Simulation summary

UHSeBr (space group R3m)
functional: r2SCAN+rVV10
formation energy relative to the convex hull: 64 meV/atom
cohesion energy: 4.39 eV atom⁻¹
volumetric mass density: 7.48 g/cm^3
ΔH_f (incl. SOC): -1.265 eV atom⁻¹

Tl₂Sr₂USe₆ (space group C2/m)
functional: r2SCAN+rVV10
formation energy relative to the convex hull: 79 meV/atom
cohesion energy: 4.17 eV atom⁻¹
volumetric mass density: 6.02 g/cm^3
ΔH_f (incl. SOC): -1.365 eV atom⁻¹

spinel FeSc₂S₄
functional: r2SCAN
formation energy relative to the convex hull: 31 meV/atom
cohesion energy: 5.20 eV atom⁻¹
volumetric mass density: 3.15 g/cm^3

SrAg₂S₂ (space group P-3m1)
functional: r2SCAN
formation energy relative to the convex hull: 2 meV/atom
cohesion energy: 3.75 eV atom⁻¹
volumetric mass density: 5.47 g/cm^3

Ni₂Pd₉Pt (space group P4/mmm)
functional: r2SCAN
formation energy relative to the convex hull: 34 meV/atom
cohesion energy: 4.32 eV atom⁻¹
volumetric mass density: 12.18 g/cm^3

NiSn₃F₉ (space group Cc)
functional: r2SCAN+U
formation energy relative to the convex hull: 127 meV/atom
volumetric mass density: 4.58 g/cm^3
ΔH_f (incl. SOC): -2.332 eV atom⁻¹

YAgOSe (space group P4/nmm)
functional: r2SCAN
formation energy relative to the convex hull: 25 meV/atom
cohesion energy: 5.25 eV atom⁻¹
volumetric mass density: 6.62 g/cm^3

C₁₇H₁₄N₂O (space group P-1)
functional: r2SCAN+rVV10
formation energy relative to the convex hull: 200 meV/atom
cohesion energy: 5.22 eV atom⁻¹
volumetric mass density: 1.38 g/cm^3

K2SrF6 (space group P-1)
functional: r2SCAN
formation energy relative to the convex hull: 75 meV/atom
cohesion energy: 3.68 eV atom⁻¹
volumetric mass density: 3.17 g/cm^3

Au2CdAt4 (space group I-42m)
functional: r2SCAN+rVV10
formation energy relative to the convex hull: 151 meV/atom
volumetric mass density: 8.40 g/cm^3
ΔH_f (incl. SOC): 0.018 eV atom⁻¹
DOS at the Fermi level (SOC included): 0.01 per eV per atom

Li₃CuI₄ (space group I-42m)
functional: r2SCAN+rVV10
formation energy relative to the convex hull: 20 meV/atom
cohesion energy: 2.90 eV atom⁻¹
volumetric mass density: 4.03 g/cm^3
ΔH_f (incl. SOC): -1.037 eV atom⁻¹

Ca₂AcSbO₆ (space group Pc)
functional: r2SCAN
formation energy relative to the convex hull: 0.0 meV/atom
cohesion energy: 5.64 eV atom⁻¹
volumetric mass density: 6.22 g/cm^3
ΔH_f (incl. SOC): -2.904 eV atom⁻¹

K₂PdS₈O₂₆ (space group P-1)
functional: r2SCAN
formation energy relative to the convex hull: 0.0 meV/atom
cohesion energy: 4.13 eV atom⁻¹
volumetric mass density: 2.62 g/cm^3

Ca2VO4Br (space group Pbcm)
functional: r2SCAN
formation energy relative to the convex hull: 0.0 meV/atom
cohesion energy: 5.69 eV atom⁻¹
volumetric mass density: 3.63 g/cm^3

vacancy-ordered double perovskite Rb₂PdBr₆
functional: r2SCAN+rVV10
formation energy relative to the convex hull: 0.0 meV/atom
cohesion energy: 2.82 eV atom⁻¹
volumetric mass density: 4.59 g/cm^3

RbK₂IrH₆ (space group Fm-3m)
functional: r2SCAN
formation energy relative to the convex hull: 17 meV/atom
cohesion energy: 2.80 eV atom⁻¹
volumetric mass density: 3.92 g/cm^3
ΔH_f (incl. SOC): -0.443 eV atom⁻¹